formula	symmetry	functional	result
Cu2PdSr8	C2/m, no. 12	r2SCAN+rVV10	single-crystal elastic constant C11 29.3 GPa; single-crystal elastic constant C12 9.9 GPa; single-crystal elastic constant C13 7.9 GPa; single-crystal elastic constant C22 26.4 GPa; single-crystal elastic constant C23 9.6 GPa; single-crystal elastic constant C33 28.9 GPa
scheelite-type silver pertechnetate	-	r²SCAN	calculated bandgap energy 1.73 eV